Computed values

Task: estimate the r2SCAN result for rhombohedral ZrMgF$_{6}$ in R$\bar{3}$.
Answer: unit cell volume (hexagonal axes) 362.9 Å³ and number of atoms in the cell 24

Q: What does r2SCAN give for orthorhombic IrTi$_{3}$O in Cmcm?
A: The unit cell volume is 268.4 Å³ and the number of atoms in the cell is 20.